In (101) on top of Si3N4 (0001) (β-silicon nitride structure) by r²SCAN+rVV10 (remark: this method failed its lab check) -> ideal work of separation 0.87 J m-2, work of adhesion (capped at twice the metal surface energy) 0.87 J m-2, contact angle 47 deg
R-3m Sr3P2O8(01-12) on Ia-3 Lu2O3(110) by r²SCAN+rVV10 -> ideal work of separation 1.61 J m-2, minimum interfacial distance 2.12 Å, interface dipole Δ -0.140 eV
R-3 Y6WO12(01-12) on Pmn21 Cu2ZnSiS4(110) by r²SCAN+rVV10 -> ideal work of separation 1.06 J m-2, minimum interfacial distance 2.00 Å, interface dipole Δ -1.96 eV
C2/m Ga4GeO8 (001) with a C2/m Ga2O3 (100) overlayer by r²SCAN+rVV10 -> ideal work of separation 1.51 J m-2, minimum interfacial distance 1.86 Å, interface dipole Δ -1.22 eV